BaAgCr₂O₈ (P-1, #2) by DFT (r2SCAN) -> dE_g/dP -5.6 meV/GPa, computed change in band gap per unit volumetric strain 0.26 eV, computed slope of the minimum direct gap vs. ln(V/V_0) 0.31 eV, relative change in magnetic moment per unit volumetric strain, (dM/M)/(dV/V) 0.17, modulus of hydrostatic compression 46.3 GPa
La2GeB2O8 (Pbcn) by DFT (r2SCAN) -> dE_g/dP 22.1 meV/GPa, computed change in band gap per unit volumetric strain -2.87 eV, computed slope of the minimum direct gap vs. ln(V/V_0) -2.98 eV, modulus of hydrostatic compression 130 GPa
Rb₅SbO₅ (C2, #5) by DFT (r2SCAN) -> dE_g/dP 196 meV/GPa, computed change in band gap per unit volumetric strain -5.60 eV, computed slope of the minimum direct gap vs. ln(V/V_0) -5.55 eV, modulus of hydrostatic compression 28.5 GPa
GaAl2SnSe6 (C2/c) by r2SCAN+rVV10 -> dE_g/dP -108 meV/GPa, computed change in band gap per unit volumetric strain 1.74 eV, computed slope of the minimum direct gap vs. ln(V/V_0) 1.27 eV, relative change in magnetic moment per unit volumetric strain, (dM/M)/(dV/V) 0.79, modulus of hydrostatic compression 16.2 GPa
Mg14ZnMnO16 (P4/mmm) by r2SCAN+U -> dE_g/dP 24.7 meV/GPa, computed change in band gap per unit volumetric strain -4.13 eV, relative change in magnetic moment per unit volumetric strain, (dM/M)/(dV/V) 0.05, modulus of hydrostatic compression 167 GPa
rubidium ditungstate (P2₁/c, #14) by DFT (r2SCAN) -> dE_g/dP -31.6 meV/GPa, computed change in band gap per unit volumetric strain 1.51 eV, computed slope of the minimum direct gap vs. ln(V/V_0) 1.17 eV, modulus of hydrostatic compression 47.9 GPa
Sm₃InS₆ (Pnnm, #58) by DFT (r2SCAN) (remark: 4f levels left out) -> dE_g/dP -27.0 meV/GPa, computed change in band gap per unit volumetric strain 2.25 eV, computed slope of the minimum direct gap vs. ln(V/V_0) 2.25 eV, modulus of hydrostatic compression 83.4 GPa
Sr₂Co(SeO₃)₃ (P-1, #2) by r2SCAN+U -> dE_g/dP -19.5 meV/GPa, computed change in band gap per unit volumetric strain 0.91 eV, computed slope of the minimum direct gap vs. ln(V/V_0) 0.76 eV, relative change in magnetic moment per unit volumetric strain, (dM/M)/(dV/V) 0.00, modulus of hydrostatic compression 46.5 GPa